A Mn-on-Y substitution in scheelite-type VYO₄ was studied in r2SCAN with HSE06 band edges, where its (+4/+1) transition level below the conduction band equals 3.80 eV, its (+1/0) donor level above the valence band equals 1.39 eV, its (+1/0) donor level below the conduction band equals 3.01 eV, its (0/-1) acceptor level above the valence band equals 1.88 eV and its (0/-1) acceptor level below the conduction band equals 2.52 eV.
Within r2SCAN with HSE06 band edges, Pb_U in UPbO4 (No. 57) is found to have a (+2/-2) transition level below the conduction band of 2.67 eV.
Within HSE06, Pm on Zn's site in ZnS (P3m1) (site 1b at 1/3 2/3 0.38) (remark: further charges may be stable; 4f levels left out) is found to have a (+1/0) donor level below the conduction band of 0.04 eV.
Within HSE06, interstitial Li in alpha-Al2O3 (R-3c) is found to have a (+1/0) donor level below the conduction band of 0.05 eV.
Si on V's site in SrSnV2O8 (C2/c) was studied in r2SCAN with HSE06 band edges, where its (+1/0) donor level below the conduction band equals 4.49 eV, its (0/-1) acceptor level above the valence band equals 1.68 eV and its (0/-1) acceptor level below the conduction band equals 3.18 eV.
Ba vacancy in Ba2GeO4 (P21/c) (site 4e at 0.32 0.66 0.58) was studied in HSE06, where its (+2/0) transition level below the conduction band equals 5.25 eV, its (0/-2) transition level above the valence band equals 1.30 eV and its (0/-2) transition level below the conduction band equals 4.52 eV.
Within r2SCAN with HSE06 band edges, N_O in CaOHCl (No. 186) is found to have a (+3/+2) triple donor level below the conduction band of 6.53 eV, a (+2/+1) double donor level above the valence band of 1.14 eV, a (+2/+1) double donor level below the conduction band of 5.75 eV, a (+1/0) donor level above the valence band of 1.97 eV and a (+1/0) donor level below the conduction band of 4.92 eV.
Within r2SCAN with HSE06 band edges, Sb on Sn's site in chalcopyrite ZnSnN2 (I-42d) (remark: further charges may be stable) is found to have a (+1/0) donor level below the conduction band of 0.01 eV.
Within r2SCAN with HSE06 band edges, Mn on Zn's site in Zn3WN4 (Pmn21) (site 4b at 0.25 0.33 0.5) is found to have a (+3/+2) triple donor level below the conduction band of 3.56 eV, a (+2/+1) double donor level above the valence band of 0.61 eV, a (+2/+1) double donor level below the conduction band of 3.23 eV, a (+1/0) donor level above the valence band of 0.97 eV and a (+1/0) donor level below the conduction band of 2.87 eV.
Within r2SCAN with HSE06 band edges, Fe on In's site in In3AlN4 (Cm) (site 2a at 0 0 0) is found to have a (+2/+1) double donor level below the conduction band of 1.18 eV, a (+1/0) donor level above the valence band of 0.65 eV and a (+1/0) donor level below the conduction band of 0.76 eV.
Ag_Nb in NbAg3Se2S2 (No. 35) was studied in HSE06 (remark: further charges may be stable), where its (+1/0) donor level below the conduction band equals 2.11 eV, its (0/-1) acceptor level above the valence band equals 0.87 eV, its (0/-1) acceptor level below the conduction band equals 1.41 eV, its (-1/-2) double acceptor level above the valence band equals 2.12 eV and its (-1/-2) double acceptor level below the conduction band equals 0.16 eV.
Within r2SCAN+rVV10 with HSE06 band edges, La_Sr in Sr4As2O (No. 139) (multiplicity 4, Wyckoff letter c, fractional position 0, 0.5, 0) is found to have a (+1/0) donor level below the conduction band of 0.01 eV.